Compound  Symmetry  System  Theory  Remark  Result
trigonal Sn2Sb2Te5  No. 164  free holes  r2SCAN with spin–orbit coupling  The undoped crystal's own electrons and holes change the coefficient by 10 μV/K or more up to 10¹⁸ per cm³ at 300 K, up to 10¹⁹ at 600 K and up to 10²⁰ at 900 K, and the second set's often at heavier doping and lower temperature too. Those values hang on the gap, and on giving electrons and holes the same relaxation time. r2SCAN usually makes a gap too narrow. HSE06 gives these bands a gap of 0.15 eV  Seebeck coefficient at 300 K (doping 1e+18 per cm³) 255 μV/K; Seebeck coefficient at 300 K (doping 1e+19 per cm³) 263 μV/K; Seebeck coefficient at 300 K (doping 1e+20 per cm³) 135 μV/K
orthorhombic MnB2F8  No. 62  -  r2SCAN+U shifted to the HSE06 gap  -  onset of direct absorption at 1 per μm 8.56 eV; computed onset above band gap 0.72 eV; onset of direct absorption at 10 per μm 9.79 eV; direct absorption at 589 nm 0.00 per μm; efficiency of an ideal solar cell 0.5 μm thick by direct absorption 0.0 %
tetragonal ZnCoBaP  No. 129  -  HSE06  -  sizes of the largest moments within atomic spheres (Co) 0.82 μB
orthorhombic TaCr2Ba3O9  No. 40  -  r2SCAN+U  -  energy above hull 13 meV/atom; density 7.02 g/cm³; formation energy with spin-orbit coupling -2.990 eV/atom
rhombohedral Sb4Se3  No. 166  -  r2SCAN with spin–orbit coupling  The undoped crystal's own electrons and holes change the coefficient by 10 μV/K or more up to 10¹⁹ per cm³ at 300 K, up to 10²⁰ at 600 K and up to 10²⁰ at 900 K, and the second set's often at heavier doping and lower temperature too. Those values, of which some even have their sign reversed, hang on the gap, and on giving electrons and holes the same relaxation time. r2SCAN usually makes a gap too narrow. HSE06 gives these bands a gap of 0.04 eV  undoped carriers of each sign (300 K) 3.4e+18 per cm³; undoped carriers of each sign (600 K) 2.1e+19 per cm³; undoped carriers of each sign (900 K) 5.8e+19 per cm³
monoclinic InBiS2  No. 12  -  r2SCAN with spin–orbit coupling  The undoped crystal's own electrons and holes change the coefficient by 10 μV/K or more up to 10²⁰ per cm³ at 300 K, up to 10²⁰ at 600 K and up to 10²⁰ at 900 K, and the second set's often at heavier doping and lower temperature too. Those values hang on the overlap, and on giving electrons and holes the same relaxation time. r2SCAN can close a real gap. HSE06 gives these bands no gap  undoped conductivity over relaxation time (best conducting, 300 K) 62 ×10¹⁸ per Ω m s; undoped conductivity over relaxation time (best conducting, 600 K) 66 ×10¹⁸ per Ω m s; undoped conductivity over relaxation time (best conducting, 900 K) 74 ×10¹⁸ per Ω m s; undoped conductivity over relaxation time (second, 300 K) 26 ×10¹⁸ per Ω m s; undoped conductivity over relaxation time (second, 600 K) 27 ×10¹⁸ per Ω m s; undoped conductivity over relaxation time (second, 900 K) 28 ×10¹⁸ per Ω m s
tetragonal Al3MgSc4  No. 123  -  r2SCAN  -  formation energy -0.39 eV per atom
WSTe  -  2D slab, two layers, turned 180°, S over Te  rev-vdW-DF2  doubtful  ionization potential 3.33 eV
monoclinic Ni5Pd  No. 12  -  vdW-DF2  -  net magnetic moment 0.55 μB per atom
orthorhombic WNbC2  No. 26  4 + 4 superlattice  mBEEF  -  computed band gap 0.00 eV
InP(110) [F-43m] with a Ca3BiN(110) [Pm-3m] overlayer  -  -  r2SCAN+rVV10  -  shortest distance across 2.76 Å
rhombohedral PtLi7O6  No. 146  -  r2SCAN  -  magnetisation 0.093 T; spin polarisation at Fermi level -97 %
YZrSi2  Amm2  -  r2SCAN  -  interband ε2 (0.5 eV) 32; interband ε2 (0.75 eV) 28; interband ε2 (1 eV) 20; interband ε2 (1.25 eV) 21; interband ε2 (1.5 eV) 18; interband ε2 (2 eV) 16
tetragonal Zn8Ta  No. 139  (1 0 0) surface, 16.3 Å film  PET-OMat-S (machine-learned potential)  -  surface energy 0.78 J/m²
tetragonal Mg2Sn2PbTe5  No. 107  -  TASK  -  computed band gap 1.04 eV
monoclinic PaPm2Rb2S6  No. 12  -  r2SCAN+rVV10  -  volume 30.8 Å³ per atom
tetragonal NiFeYP2  No. 119  -  r2SCAN  -  mean interband ε2 from 800 to 2500 nm 24
monoclinic Nb2Ca2O7  No. 4  (1 0 0) surface, top layer a half layer of O, then Nb  r2SCAN  -  surface energy 1.08 J/m²
double perovskite TaCrSr2O6  -  (1 1 0) surface, top layer a half layer of O, then Sr2CrTaO2  r2SCAN+U  -  surface energy 1.63 J/m²
tetragonal ordered PdIn0.5Al0.5  No. 123  -  r2SCAN, from the Fermi surface  -  mean plasma frequency 7.41 eV
monoclinic Ca4LaO10B3  No. 8  -  r2SCAN  -  elastic constant (C44) 33.3 GPa; elastic constant (C55) 40.4 GPa; elastic constant (C66) 49.0 GPa; elastic constant (C15) -2.0 GPa; elastic constant (C25) 1.3 GPa; elastic constant (C35) 5.6 GPa
monoclinic NiAg2BaF6  No. 14  -  r2SCAN+U  -  Curie Weiss temperature -0.51 K
monoclinic Pu4NaO12  No. 12  -  r2SCAN  -  net magnetic moment 0.53 μB per atom
ZrSiO4(100) [I41/amd]/HfSiO4(100) [I41/amd]  -  -  r2SCAN+rVV10 with HSE06 band edges  -  valence offset (film less substrate) -0.126 eV; conduction offset (film less substrate) -0.926 eV